According to r2SCAN+rVV10, PbLu6Bi9Te24 (Cm) has a shear modulus μ of 16 GPa and a Young's modulus of 41 GPa.
According to r2SCAN+D4, BiCu2SbSe2S2 (Pmn21) has a shear modulus μ of 25 GPa and a Young's modulus of 65 GPa.
According to r2SCAN, Mg3Ga2S6 (R3) has a shear modulus μ of 20.5 GPa, a Young's modulus of 53.0 GPa, a Poisson's ratio σ of 0.29, a calculated density of 2.64 g/cc, a bulk modulus B of 42.1 GPa and a universal elastic anisotropy index of 0.11.
At the r2SCAN level, kappa-phase Hf9Mo4Si shows a shear modulus μ of 63.0 GPa, a Young's modulus of 165 GPa, a Poisson's ratio σ of 0.31, a calculated density of 12 g/cc, a bulk modulus B of 144 GPa and a universal elastic anisotropy index of 0.12.
According to r2SCAN, NaYbSiO4 (Pnma) has a shear modulus μ of 51.9 GPa, a Young's modulus of 135 GPa, a Poisson's ratio σ of 0.30, a calculated density of 5.38 g/cc, a bulk modulus B of 109 GPa and a universal elastic anisotropy index of 0.12.
At the r2SCAN level, ErNi4P2 (P42/mnm) shows a shear modulus μ of 85.1 GPa, a Young's modulus of 222 GPa, a Poisson's ratio σ of 0.30, a calculated density of 8.77 g/cc, a bulk modulus B of 187 GPa and a universal elastic anisotropy index of 0.20.
According to r2SCAN, Cd14TiTe16 (P-42m) has a shear modulus μ of 13 GPa and a Young's modulus of 34 GPa.
At the r2SCAN level, Mg4Ag2Au (R-3m) shows a shear modulus μ of 31.8 GPa, a Young's modulus of 81.3 GPa, a Poisson's ratio σ of 0.28, a calculated density of 6.17 g/cc, a bulk modulus B of 60.5 GPa and a universal elastic anisotropy index of 0.15.
At the r2SCAN level, Ba2Si3O6(TeO3)2 (P213) shows a shear modulus μ of 47 GPa and a Young's modulus of 118 GPa.
According to r2SCAN, LaGaAl2 (Cmcm) has a shear modulus μ of 43.1 GPa, a Young's modulus of 106 GPa, a Poisson's ratio σ of 0.23, a calculated density of 4.93 g/cc, a bulk modulus B of 66.0 GPa and a universal elastic anisotropy index of 0.84.
At the r2SCAN level, CaCo5Zn7 (Imm2) shows a shear modulus μ of 44.8 GPa, a Young's modulus of 118 GPa, a Poisson's ratio σ of 0.32, a calculated density of 7.31 g/cc, a bulk modulus B of 111 GPa and a universal elastic anisotropy index of 2.2.
According to r2SCAN, Gd3Ni7B2 (P63/mmc) has a shear modulus μ of 70 GPa and a Young's modulus of 180 GPa.
According to r2SCAN, Ru2WReO8 (Pnn2) has a shear modulus μ of 125 GPa and a Young's modulus of 320 GPa.
At the r2SCAN level, SrPd4As2 (P42/mnm) shows a shear modulus μ of 42.7 GPa, a Young's modulus of 114 GPa, a Poisson's ratio σ of 0.34, a calculated density of 8.77 g/cc, a bulk modulus B of 119 GPa and a universal elastic anisotropy index of 0.39.
At the r2SCAN level, WNi6Pd (P4/mmm) shows a shear modulus μ of 98.6 GPa, a Young's modulus of 259 GPa, a Poisson's ratio σ of 0.31, a calculated density of 11.5 g/cc, a bulk modulus B of 228 GPa and a universal elastic anisotropy index of 0.60.
According to r2SCAN, Ca6Ag5Sb (Immm) has a shear modulus μ of 21.8 GPa, a Young's modulus of 55.7 GPa, a Poisson's ratio σ of 0.28, a calculated density of 4.87 g/cc, a bulk modulus B of 41.4 GPa and a universal elastic anisotropy index of 0.06.
At the r2SCAN level, AgAlMo2O8 (C2/c) shows a shear modulus μ of 25.2 GPa, a Young's modulus of 64.3 GPa, a Poisson's ratio σ of 0.28, a calculated density of 4.45 g/cc, a bulk modulus B of 41.1 GPa and a universal elastic anisotropy index of 1.5.
According to r2SCAN, SrBeSiO4 (P4122) has a shear modulus μ of 70 GPa and a Young's modulus of 178 GPa.
According to r2SCAN, ordered Ba0.75Sr0.25Ag (Pmm2) has a shear modulus μ of 11.6 GPa, a Young's modulus of 29.9 GPa, a Poisson's ratio σ of 0.29, a calculated density of 5.47 g/cc, a bulk modulus B of 23.6 GPa and a universal elastic anisotropy index of 0.34.
At the r2SCAN level, Hf5Si3 (P63/mcm) shows a shear modulus μ of 95 GPa and a Young's modulus of 235 GPa.
At the r2SCAN level, TaIrGe (F-43m) shows a shear modulus μ of 86 GPa and a Young's modulus of 227 GPa.
According to r2SCAN, Mg7In (P-6m2) has a shear modulus μ of 21.2 GPa, a Young's modulus of 54.3 GPa, a Poisson's ratio σ of 0.28, a calculated density of 2.64 g/cc, a bulk modulus B of 42.0 GPa and a universal elastic anisotropy index of 0.13.
At the r2SCAN+rVV10 level, C10H12N4O (P2/c) shows a shear modulus μ of 6.7 GPa, a Young's modulus of 17.1 GPa, a Poisson's ratio σ of 0.28, a calculated density of 1.40 g/cc, a bulk modulus B of 12.6 GPa and a universal elastic anisotropy index of 2.6.
According to r2SCAN, BaCdPF (P4/nmm) has a shear modulus μ of 29.2 GPa, a Young's modulus of 73.9 GPa, a Poisson's ratio σ of 0.27, a calculated density of 5.53 g/cc, a bulk modulus B of 52.0 GPa and a universal elastic anisotropy index of 0.36.
According to r2SCAN, ScAgAl (P-6m2) has a shear modulus μ of 52.3 GPa, a Young's modulus of 132 GPa, a Poisson's ratio σ of 0.26, a calculated density of 5.30 g/cc, a bulk modulus B of 88.1 GPa and a universal elastic anisotropy index of 0.21.
According to r2SCAN, CaNbSbO6 (P-31c) has a shear modulus μ of 50.7 GPa, a Young's modulus of 131 GPa, a Poisson's ratio σ of 0.30, a calculated density of 4.83 g/cc, a bulk modulus B of 94.1 GPa and a universal elastic anisotropy index of 0.92.
According to r2SCAN, Ca3Be2TiSi2As6O20 (P-3c1) has a shear modulus μ of 39.3 GPa, a Young's modulus of 98.5 GPa, a Poisson's ratio σ of 0.25, a calculated density of 3.66 g/cc, a bulk modulus B of 65.8 GPa and a universal elastic anisotropy index of 0.51.
According to r2SCAN+U, MnNbO4 (Pm) has a shear modulus μ of 60.3 GPa, a Young's modulus of 152 GPa, a Poisson's ratio σ of 0.26, a calculated density of 4.98 g/cc, a bulk modulus B of 84.5 GPa and a universal elastic anisotropy index of 1.8. Experimentally, MnNbO4 (rutile, P42/mnm) has a density of 5.02 g/cm³ (293 K, pycnometry).
At the r2SCAN level, Pt2Zn3Al (Fd-3m) shows a shear modulus μ of 41.8 GPa, a Young's modulus of 114 GPa, a Poisson's ratio σ of 0.37, a calculated density of 11.1 g/cc, a bulk modulus B of 141 GPa and a universal elastic anisotropy index of 0.32.
According to r2SCAN+rVV10, Cs2GeSe4 (C2/m) has a shear modulus μ of 8 GPa and a Young's modulus of 20 GPa.
According to r2SCAN, MoCoP (Pnma) has a shear modulus μ of 131 GPa, a Young's modulus of 338 GPa, a Poisson's ratio σ of 0.29, a calculated density of 8.61 g/cc, a bulk modulus B of 265 GPa and a universal elastic anisotropy index of 0.20.
According to r2SCAN, Ga4TiO8 (C2/m) has a shear modulus μ of 79.1 GPa, a Young's modulus of 206 GPa, a Poisson's ratio σ of 0.30, a calculated density of 5.21 g/cc, a bulk modulus B of 163 GPa and a universal elastic anisotropy index of 0.72.